* SrTcO3 (#74): r²SCAN effective electron mass in the b direction 0.33 m0, m_e* along c 0.78 m0, a-axis electron effective mass 0.80 m0
* ScPd8Sb2 (#71): r²SCAN ε_1 at 633 nm -2.7, ε_2 at 633 nm 19
* 1T-TaSe2 (P-3m1): HSE06+D3(BJ) lowest optical phonon frequency at Γ (imaginary shown as negative) 165.5 cm^-1
* DyNi4Au (#216): r²SCAN interband ε_2 at 0.5 eV 63, interband ε_2 at 0.75 eV 47, interband ε_2 at 1 eV 51, interband ε_2 at 1.25 eV 41, interband ε_2 at 1.5 eV 39, interband ε_2 at 2 eV 24
* Cs2IBr (#166): r2SCAN shifted to the HSE06 gap+SOC optical absorption edge at 1 μm⁻¹ (direct transitions only) 4.82 eV, theoretical excess of the optical onset over the energy gap 0.11 eV, optical absorption edge at 10 μm⁻¹ (direct transitions only) 5.46 eV, linear absorption coefficient (direct transitions, 589 nm) 0.00 per μm, theoretical maximum power conversion efficiency of a 0.5 μm thick solar cell from direct absorption 0.0 %
* TaMnRuPt (#47): r²SCAN tantalum 5d occupation number per atom 3.9, occupied Ta 5d band center relative to the Fermi level -3.52 eV, manganese 3d occupation number per atom 5.5, occupied Mn 3d band center relative to the Fermi level -3.08 eV, ruthenium 4d occupation number per atom 7.4, occupied Ru 4d band center relative to the Fermi level -2.86 eV
* calcium tellurite (CaTeO3) (#14): r²SCAN average electron effective mass 2.10 m0
* PbCd3SSe3 (#25): r²SCAN formation energy -0.67 eV/atom
* Na2SrAg2Sb2 (R-3m): r2SCAN+rVV10 shifted to the HSE06 gap theoretical excess of the optical onset over the energy gap 0.31 eV, optical absorption edge at 10 μm⁻¹ (direct transitions only) 1.69 eV, linear absorption coefficient (direct transitions, 589 nm) 15 per μm, theoretical maximum power conversion efficiency of a 0.5 μm thick solar cell from direct absorption 8.1 %
* CoNi3 (#139): r²SCAN density of states within about 0.2 eV of the Fermi energy 1.146 states/eV per atom, average v_F 2.796 10⁵ m/s, spin polarization P close to the Fermi level -76.81 %, Hill shear modulus 99.49 GPa, Young's modulus (Voigt–Reuss–Hill average) 259.5 GPa, c11 285.7 GPa
* LiBiS2 (#166): r²SCAN average QTAIM atomic volume of Li 4.0 Å3, average QTAIM atomic volume of Bi 21.2 Å3, average QTAIM atomic volume of S 30.4 Å3
* CdAs2 (I4122), (100) surface, ending in 2 As over As, from the bulk band edges: r2SCAN+rVV10 surface IP 5.37 eV